Formula	Symmetry	Theory	Migration barrier for interstitial Cu along the easiest path [eV]
tetragonal LaVO4	I41/amd	r2SCAN (on a learned potential's structures, which DFT didn't relax again where its forces were small, with any size correction from that potential's own relaxations)	0.124